{"compound": "SrThTe2", "space_group": "R-3m", "method": "r2SCAN+rVV10", "magnetic moment [μB per formula unit]": 0.00}
{"compound": "AgRhS2", "space_group": "C2/m", "method": "r²SCAN", "magnetic moment [μB per formula unit]": 0.00}